Calculated properties

At the r2SCAN+rVV10 level, a tetragonal Nb5GeSb2(0 0 1) slab [No. 140] shows a surface energy of 1.86 J/m².
At the r2SCAN level, an orthorhombic MnFe4(1 0 2) slab [No. 69] shows a surface energy of 2.24 J/m².
According to r2SCAN+rVV10, an orthorhombic Ba5Sb4(0 1 0) slab [No. 64] has a surface energy of 0.60 J/m².
At the r2SCAN level, a double perovskite bismuth nickel manganese oxide(0 0 1) slab [No. 14] (remark: may be polar) shows a surface energy of 1.13 J/m².
At the r2SCAN+rVV10 level, a cubic strontium yttrium niobate(3 3 1) slab [No. 225] (remark: perhaps lowered by a distortion) shows a surface energy of 1.63 J/m².
At the r2SCAN level, the (101) surface of MgZr5Ru6 [Immm] shows a surface energy of 2.42 J/m².
At the r2SCAN level, a tetragonal ZrIn(1 0 1) slab [No. 123] (outermost layer ZrIn, subsurface ZrIn) shows a surface energy of 1.34 J/m².
According to r2SCAN, a cubic Li2PdSi(1 1 0) slab [No. 216] has a surface energy of 0.98 J/m².
At the r2SCAN+rVV10 level, the (0 0 1) surface plane of claudetite II (diarsenic trioxide) [No. 14] (outermost layer AsO, subsurface AsO and O) shows a surface energy of 0.16 J/m².
According to r2SCAN, a tetragonal Mo2MnB2(1 1 0) slab [No. 127] has a surface energy of 3.37 J/m².
At the r2SCAN level, a triclinic CdSnGeAsP(0 1 1) slab [No. 1] shows a surface energy of 0.50 J/m².
At the r2SCAN+U level, the (11-2) surface of MnVF5 [C2/c] (ending in 2 F over F) shows a surface energy of 0.50 J/m².
At the HSE06 level, the (110) surface of V3Ru [Fm-3m] (8.4 Å film) (remark: doubtful: it includes the strain energy of another functional's geometry) shows a surface energy of 3.13 J/m².
At the r2SCAN level, the (010) surface of RuSbS [P21/c] (ending in SbS over Ru) shows a surface energy of 1.12 J/m².
According to r2SCAN+rVV10, a trigonal LiZn2ScS4(11-20) slab [No. 156] has a surface energy of 0.88 J/m².
At the r2SCAN+rVV10 level, a tetragonal zinc tin antimonide(1 0 1) slab [No. 122] shows a surface energy of 0.71 J/m².
According to LAK, an orthorhombic Mg2HgS3(0 1 0) slab [No. 43] (18.2 Å thick film) (remark: doubtful: it includes the strain energy of another functional's geometry) has a surface energy of 0.51 J/m².
At the r2SCAN+rVV10 level, the (20-21) surface of Ba3TiSnS7 [P63] shows a surface energy of 0.60 J/m².
At the r2SCAN level, a tetragonal tungsten monophosphide(1 0 3) slab [No. 109] shows a surface energy of 1.83 J/m².
According to PET-OMAD-S (machine-learned potential), a tetragonal Au8Sn(1 0 0) slab [No. 139] (8.8 Å thick film) has a surface energy of 1.06 J/m².
According to r2SCAN+rVV10, the (10-1) surface of LiBi3O3SICl [P21/m] (remark: perhaps lowered by a distortion) has a surface energy of 0.56 J/m².
At the r2SCAN level, a hexagonal YCo4B(10-10) slab [No. 191] shows a surface energy of 2.12 J/m².
According to r2SCAN, a C15 GdIr2(1 0 0) slab (outermost layer a half-occupied layer of Gd, subsurface 2 Ir) has a surface energy of 2.06 J/m².
At the r2SCAN level, a hexagonal BaSrCaIn6O12(11-21) slab [No. 174] shows a surface energy of 1.21 J/m².